Computed values

Crystal, Symmetry, Method, Remark, Magnetic moment [μB per formula unit]
orthorhombic DyAuAl, "Pnma, orthorhombic", r2SCAN, 4f moments left out, 0.00